Simulation summary

crystal; space group; method; theoretical minimum direct band gap [eV]; theoretical energy gap including spin-orbit interaction [eV]
Rb2(O2)F6; P1; DFT-HSE06; 2.85; 2.85